Q: What does r2SCAN+rVV10 give for AlBe$_{2}$CuTe$_{4}$ (P$\bar{4}$2m, #111)?
A: The D$_{calc}$ is 5.20 g/cm^3, the signed distance to the hull of all other phases (positive above) is 22 meV per atom and the cohesive energy is 3.62 eV atom⁻¹.

Task: estimate the DFT (r2SCAN) result for BeTaP (Pnma, #62).
Answer: D$_{calc}$ 9.80 g/cm^3, signed distance to the hull of all other phases (positive above) 236 meV per atom, cohesive energy 5.52 eV atom⁻¹ and DOS at the Fermi level 0.13 per eV per atom

Experiment gives BiAsO4 (phase not stated) a density of 7.14 g/cm³.
Task: estimate the DFT (r2SCAN) result for bismuth orthoarsenate (BiAsO$_{4}$) (C2/c, #15).
Answer: D$_{calc}$ 8.48 g/cm^3, signed distance to the hull of all other phases (positive above) 144 meV per atom and cohesive energy 4.04 eV atom⁻¹

Q: What does optB86b-vdW give for SnP$_{2}$S (Pmn2$_{1}$, #31)?
A: The D$_{calc}$ is 4.15 g/cm^3 and the signed distance to the hull of all other phases (positive above) is 59 meV per atom.

Task: estimate the r2SCAN+rVV10 result for L10 PtV.
Answer: D$_{calc}$ 14.58 g/cm^3, signed distance to the hull of all other phases (positive above) 43 meV per atom, cohesive energy 6.16 eV atom⁻¹ and DOS at the Fermi level 0.65 per eV per atom

Q: What does DFT (r2SCAN) give for Cs6Tl2Pb3Sn4 (P1) (no spin)?
A: The D$_{calc}$ is 4.97 g/cm^3 and the cohesive energy is 2.31 eV atom⁻¹.

Task: estimate the DFT (PBE) result for Co$_{2}$CaB$_{2}$ (I4/mmm, #139).
Answer: D$_{calc}$ 4.74 g/cm^3, signed distance to the hull of all other phases (positive above) -35 meV per atom, cohesive energy 5.28 eV atom⁻¹ and DOS at the Fermi level 0.18 per eV per atom

Q: What does r2SCAN+rVV10 give for InLiI (Cmcm, #63)?
A: The D$_{calc}$ is 4.82 g/cm^3, the cohesive energy is 2.73 eV atom⁻¹ and the DOS at the Fermi level is 0.19 per eV per atom.

Task: estimate the DFT (r2SCAN) result for SnSbAs2 (R3m).
Answer: D$_{calc}$ 6.27 g/cm^3, signed distance to the hull of all other phases (positive above) 48 meV per atom, cohesive energy 2.88 eV atom⁻¹ and DOS at the Fermi level 0.39 per eV per atom

Task: estimate the DFT (PBEsol) result for MoNb$_{2}$CN$_{2}$ (P3m1, #156).
Answer: D$_{calc}$ 8.466 g/cm^3, nearest-neighbor distance averaged over all atoms 2.187 angstrom, lattice parameter along the a axis 2.923 angstrom, c 8.532 angstrom and mean bond length between the Mo site and its 6 nearest neighbours 2.170 angstrom

Task: estimate the DFT (r2SCAN) result for Heusler AlNbNi$_{2}$.
Answer: D$_{calc}$ 7.49 g/cm^3, cohesive energy 5.28 eV atom⁻¹ and DOS at the Fermi level 0.54 per eV per atom

Q: What does DFT (r2SCAN) give for Rb$_{2}$TaO$_{4}$H (P1, #1)?
A: The D$_{calc}$ is 5.76 g/cm^3 and the cohesive energy is 5.20 eV atom⁻¹.

Task: estimate the DFT (r2SCAN) result for ZrNi2Zn (Fm-3m).
Answer: D$_{calc}$ 8.22 g/cm^3, signed distance to the hull of all other phases (positive above) 39 meV per atom, cohesive energy 4.51 eV atom⁻¹ and DOS at the Fermi level 0.65 per eV per atom

Task: estimate the DFT (r2SCAN) result for copper tantalum telluride (Cu$_{3}$TaTe$_{4}$) (P$\bar{4}$3m, #215).
Answer: D$_{calc}$ 6.91 g/cm^3, signed distance to the hull of all other phases (positive above) -91 meV per atom and cohesive energy 3.92 eV atom⁻¹

Q: What does DFT (r2SCAN) give for Co$_{6}$Mn$_{2}$H (Fm$\bar{3}$m, #225)?
A: The D$_{calc}$ is 8.07 g/cm^3, the cohesive energy is 4.07 eV atom⁻¹ and the DOS at the Fermi level is 0.56 per eV per atom.

As measured, AlRbSiO4 (Pna21) has a density of 3.14 g/cm³.
Q: What does DFT (r2SCAN) give for AlRbSiO$_{4}$ (P6$_{3}$, #173)?
A: The D$_{calc}$ is 3.21 g/cm^3, the signed distance to the hull of all other phases (positive above) is -45 meV per atom and the cohesive energy is 5.93 eV atom⁻¹.

Task: estimate the r2SCAN+U+rVV10 result for MnBeF$_{4}$ (Cmm2, #35).
Answer: D$_{calc}$ 3.65 g/cm^3 and signed distance to the hull of all other phases (positive above) 74 meV per atom

Q: What does r2SCAN+rVV10 give for Sr4SnS5 (I4/m)?
A: The D$_{calc}$ is 3.91 g/cm^3, the signed distance to the hull of all other phases (positive above) is 31 meV per atom and the cohesive energy is 4.73 eV atom⁻¹.

Q: What does DFT (r2SCAN) give for Pt$_{3}$RbB$_{2}$ (P6/mmm, #191)?
A: The D$_{calc}$ is 12.70 g/cm^3, the cohesive energy is 5.24 eV atom⁻¹ and the DOS at the Fermi level is 0.21 per eV per atom.

Q: What does DFT (r2SCAN) give for IrRhGdSi$_{2}$ (P4/nmm, #129)?
A: The D$_{calc}$ is 10.23 g/cm^3, the signed distance to the hull of all other phases (positive above) is 6 meV per atom, the cohesive energy is 6.35 eV atom⁻¹ and the DOS at the Fermi level is 0.25 per eV per atom.

Experiment gives CuAlS2 (chalcopyrite, I-42d) a density of 3.47 g/cm³.
Task: estimate the DFT (r2SCAN) result for CuAlS2 (Pmc21).
Answer: D$_{calc}$ 3.50 g/cm^3, signed distance to the hull of all other phases (positive above) 13 meV per atom and cohesive energy 4.31 eV atom⁻¹

Task: estimate the DFT (r2SCAN) result for Be$_{4}$CrV (P$\bar{3}$m1, #164).
Answer: D$_{calc}$ 4.01 g/cm^3, signed distance to the hull of all other phases (positive above) 15 meV per atom, cohesive energy 4.13 eV atom⁻¹ and DOS at the Fermi level 0.38 per eV per atom

Task: estimate the r2SCAN+D4 result for LiNO2 (Imm2).
Answer: D$_{calc}$ 2.21 g/cm^3 and signed distance to the hull of all other phases (positive above) 130 meV per atom

Task: estimate the r2SCAN+U+rVV10 result for potassium tetrachloridoferrate(III) (KFeCl$_{4}$) (P1, #1).
Answer: D$_{calc}$ 2.35 g/cm^3